DFT results

With PBEsol, we obtain for trigonal Co3Fe2Pt (P-3m1) (-2.4% uniaxial deformation along [0001]) a mean transverse strain of 0.521 %.
With r2SCAN, we obtain for tetragonal BMg3N3 (P4/mmm) (-2.4% uniaxial deformation along [001]) a mean transverse strain of 0.436 %.
Calculations on tetragonal AlC2Hf (P4/mmm) (-2.4% uniaxial deformation along [001]) with r2SCAN yield a mean transverse strain of 0.553 %.
Calculations on beta-GaTe (+1.2% uniaxial deformation along [1-100]) with r2SCAN+D3(BJ) yield a mean transverse strain of -0.263 %.